Fe2SrPN (Cmcm) by r²SCAN → plasma frequency 0.82 eV, √⟨v_F²⟩ 1.84 ×10⁵ m/s, resistivity–mean free path product (ρλ) 159 ×10⁻¹⁶ Ω m², lowest free-carrier plasma energy 0.52 eV, highest plasma frequency ω_p in any direction 1.08 eV, best-axis ρλ 114 ×10⁻¹⁶ Ω m²
CoSrPH (P4/nmm) by r²SCAN → plasma frequency 3.42 eV, √⟨v_F²⟩ 5.49 ×10⁵ m/s, resistivity–mean free path product (ρλ) 23.2 ×10⁻¹⁶ Ω m², lowest free-carrier plasma energy 0.34 eV, highest plasma frequency ω_p in any direction 4.18 eV, best-axis ρλ 15.5 ×10⁻¹⁶ Ω m²
IrPd2O6 (Pnnm) by r²SCAN → plasma frequency 1.36 eV, √⟨v_F²⟩ 2.06 ×10⁵ m/s, resistivity–mean free path product (ρλ) 59.8 ×10⁻¹⁶ Ω m², lowest free-carrier plasma energy 1.17 eV, highest plasma frequency ω_p in any direction 1.60 eV, best-axis ρλ 45.6 ×10⁻¹⁶ Ω m²
FeI2F2 (Cmmm) by r2SCAN+U+rVV10 → plasma frequency 4.16 eV, √⟨v_F²⟩ 11.6 ×10⁵ m/s, resistivity–mean free path product (ρλ) 32.8 ×10⁻¹⁶ Ω m², lowest free-carrier plasma energy 0.17 eV, highest plasma frequency ω_p in any direction 7.20 eV, best-axis ρλ 11.0 ×10⁻¹⁶ Ω m²
PtY2Si (P21/m) by r²SCAN → plasma frequency 2.26 eV, √⟨v_F²⟩ 4.20 ×10⁵ m/s, resistivity–mean free path product (ρλ) 43.4 ×10⁻¹⁶ Ω m², lowest free-carrier plasma energy 1.10 eV, highest plasma frequency ω_p in any direction 2.84 eV, best-axis ρλ 28.1 ×10⁻¹⁶ Ω m²
AuNiSrP (P4/nmm) by r²SCAN → plasma frequency 4.52 eV, √⟨v_F²⟩ 5.71 ×10⁵ m/s, resistivity–mean free path product (ρλ) 15.5 ×10⁻¹⁶ Ω m², lowest free-carrier plasma energy 1.57 eV, highest plasma frequency ω_p in any direction 5.43 eV, best-axis ρλ 11.1 ×10⁻¹⁶ Ω m²
CuRhRuSi (F-43m) by r²SCAN → plasma frequency 5.74 eV, √⟨v_F²⟩ 3.78 ×10⁵ m/s, resistivity–mean free path product (ρλ) 6.70 ×10⁻¹⁶ Ω m²
YLa4S7 (Cm) by r2SCAN+rVV10 → plasma frequency 1.94 eV, √⟨v_F²⟩ 5.13 ×10⁵ m/s, resistivity–mean free path product (ρλ) 68.6 ×10⁻¹⁶ Ω m², lowest free-carrier plasma energy 0.92 eV, highest plasma frequency ω_p in any direction 2.88 eV, best-axis ρλ 32.4 ×10⁻¹⁶ Ω m²
SnPd5Y (P4/mmm) by r²SCAN → plasma frequency 4.02 eV, √⟨v_F²⟩ 7.91 ×10⁵ m/s, resistivity–mean free path product (ρλ) 24.7 ×10⁻¹⁶ Ω m², lowest free-carrier plasma energy 3.79 eV, highest plasma frequency ω_p in any direction 4.14 eV, best-axis ρλ 23.8 ×10⁻¹⁶ Ω m²
Ga2AuTi5 (I4/mcm) by r²SCAN → plasma frequency 1.68 eV, √⟨v_F²⟩ 1.68 ×10⁵ m/s, resistivity–mean free path product (ρλ) 31.3 ×10⁻¹⁶ Ω m², lowest free-carrier plasma energy 1.48 eV, highest plasma frequency ω_p in any direction 1.76 eV, best-axis ρλ 28.5 ×10⁻¹⁶ Ω m²
Zr2NiSi3 (Fmmm) by r²SCAN → plasma frequency 2.25 eV, √⟨v_F²⟩ 4.16 ×10⁵ m/s, resistivity–mean free path product (ρλ) 42.4 ×10⁻¹⁶ Ω m², lowest free-carrier plasma energy 1.93 eV, highest plasma frequency ω_p in any direction 2.40 eV, best-axis ρλ 36.8 ×10⁻¹⁶ Ω m²
Mn2AcBa3O8 (Amm2) by r2SCAN+U → plasma frequency 2.27 eV, √⟨v_F²⟩ 8.40 ×10⁵ m/s, resistivity–mean free path product (ρλ) 80.1 ×10⁻¹⁶ Ω m², lowest free-carrier plasma energy 0.04 eV, highest plasma frequency ω_p in any direction 2.88 eV, best-axis ρλ 49.7 ×10⁻¹⁶ Ω m²